DFT results

Calculations on Mg5Al2 [Ibam] with r²SCAN yield a B0 of 48 GPa.